Compound	Symmetry	Theory	Reflectance at 450 nm [%]	Reflectance at 550 nm [%]	Reflectance at 633 nm [%]	Reflectance at 650 nm [%]
Pd4CuZn3	I4/mmm	r2SCAN	52	55	60	61
MgRuSn	Imma	r2SCAN	36	42	42	43
Ag3SeF2	#71	r2SCAN	21	27	36	38
Zr4NiGa3	Pmm2	r2SCAN	42	45	48	48
Sc3Ag2Zn	#164	r2SCAN	40	37	44	45
MgRh2Al	#123	r2SCAN	50	53	55	55
CaIn(BO3)2	#148	r2SCAN	5	6	7	7
Y2Au2Al	#127	r2SCAN	46	50	68	69